Calculated properties

We ran r2SCAN+U on CdCrF<sub>6</sub> [R-3] and found that its ΔE<sub>hull</sub> is 0.0 meV atom⁻¹ and its calculated density is 4.34 g/cm^3. When BaCaMn2O5 [P4/mmm] is calculated with r2SCAN+U, the ΔE<sub>hull</sub> is 8 meV atom⁻¹ and the calculated density is 5.44 g/cm^3. When Ir<sub>3</sub>O<sub>8</sub>Sr<sub>2</sub> [C2/m] is calculated with r2SCAN meta-GGA, the ΔE<sub>hull</sub> is 27 meV atom⁻¹, the E<sub>coh</sub> per atom is 5.28 eV atom⁻¹, the calculated density is 8.02 g/cm^3 and the ΔE<sub>f</sub> with SOC is -1.637 eV atom⁻¹. We ran r2SCAN+rVV10 on Cs3Nd2ErS6 [C2/m] (remark: 4f levels left out) and found that its ΔE<sub>hull</sub> is 8 meV atom⁻¹ and its calculated density is 4.85 g/cm^3. We ran r2SCAN meta-GGA on α-pentalithium aluminate and found that its ΔE<sub>hull</sub> is 0.0 meV atom⁻¹, its E<sub>coh</sub> per atom is 4.68 eV atom⁻¹ and its calculated density is 2.29 g/cm^3. When Li5AlO4 (phase not stated) is measured, the density is 2.22 g/cm³. We ran r2SCAN meta-GGA on β-hafnium molybdate and found that its ΔE<sub>hull</sub> is 0.0 meV atom⁻¹, its E<sub>coh</sub> per atom is 6.22 eV atom⁻¹, its calculated density is 5.83 g/cm^3 and its ΔE<sub>f</sub> with SOC is -2.546 eV atom⁻¹. When Ag<sub>3</sub>NpS<sub>8</sub>Sc<sub>3</sub> [R-3m] is calculated with r2SCAN meta-GGA, the ΔE<sub>hull</sub> is 34 meV atom⁻¹, the E<sub>coh</sub> per atom is 4.73 eV atom⁻¹ and the calculated density is 5.05 g/cm^3. When Bi2MgHfO6 [P21/c] is calculated with r2SCAN meta-GGA, the ΔE<sub>hull</sub> is 48 meV atom⁻¹, the E<sub>coh</sub> per atom is 5.30 eV atom⁻¹, the calculated density is 9.21 g/cm^3 and the ΔE<sub>f</sub> with SOC is -2.231 eV atom⁻¹. We ran r2SCAN+rVV10 on C<sub>10</sub>H<sub>9</sub>NO<sub>5</sub>S [P-1] and found that its ΔE<sub>hull</sub> is 265 meV atom⁻¹, its E<sub>coh</sub> per atom is 4.98 eV atom⁻¹ and its calculated density is 1.63 g/cm^3. We ran r2SCAN+rVV10 on As<sub>3</sub>RbSi<sub>3</sub> [Pbam] and found that its ΔE<sub>hull</sub> is 0.0 meV atom⁻¹, its E<sub>coh</sub> per atom is 3.82 eV atom⁻¹ and its calculated density is 3.60 g/cm^3. When KRbS<sub>2</sub> [P-62m] is calculated with r2SCAN+rVV10, the ΔE<sub>hull</sub> is 0.0 meV atom⁻¹, the E<sub>coh</sub> per atom is 3.09 eV atom⁻¹ and the calculated density is 2.46 g/cm^3. We ran r2SCAN meta-GGA on GdK<sub>2</sub>O<sub>8</sub>RbTa<sub>2</sub> [P-3m1] and found that its ΔE<sub>hull</sub> is 47 meV atom⁻¹, its E<sub>coh</sub> per atom is 6.10 eV atom⁻¹, its calculated density is 5.29 g/cm^3 and its ΔE<sub>f</sub> with SOC is -2.880 eV atom⁻¹.